Computed values

ReCaN3 (C2/c, No. 15) by DFT (r2SCAN) -> E_hull 0.0 meV per atom, atomization energy per atom 5.50 eV/atom, ρ 5.76 g cm⁻³, formation enthalpy with spin-orbit coupling -0.683 eV/atom